IrPS (P213, No. 198) by r2SCAN => total magnetic moment 0.00 μB/formula unit
Ag2CrO2F (C2/m, No. 12) by r2SCAN (remark: another spin order may be lower) => net moment per formula unit 3.0 μB